- Sr2FeOsO6 in I4/m: r2SCAN+U formation energy from the elements -2.30 eV/atom